crystal; symmetry; case; functional; remark; result
CdZn4O5; I-4m2; F on O's site, site 4f at 0 0.5 0.06, in the growth that favours it most; r2SCAN with HSE06 band edges; further charges may be stable; defect formation energy with E_F halfway between the VBM and CBM -0.62 eV
C20H14O2S2; C2/c; -; r2SCAN+rVV10; -; "mean atoms-in-molecules (AIM) basin volume for C 10.3 Å3; mean atoms-in-molecules (AIM) basin volume for H 6.6 Å3; mean atoms-in-molecules (AIM) basin volume for O 16.4 Å3; mean atoms-in-molecules (AIM) basin volume for S 21.8 Å3"
Sr2ZnS3; No. 62; V_S, direct coordinates 0.37 0.25 0.57, Wyckoff symbol 4c; r2SCAN with HSE06 band edges; further charges may be stable; "(1+/2+) CTL above the VBM 1.76 eV; (1+/2+) CTL below the CBM 1.62 eV; (0/1+) CTL above the VBM 1.86 eV; (0/1+) CTL below the CBM 1.52 eV"
Bi2CmO4At; No. 123; -; DFT-r2SCAN; -; "mean atoms-in-molecules (AIM) basin volume for Bi 21.0 Å3; mean Bader volume per curium atom 16.6 Å3; mean atoms-in-molecules (AIM) basin volume for O 13.7 Å3; mean atoms-in-molecules (AIM) basin volume for At 43.4 Å3"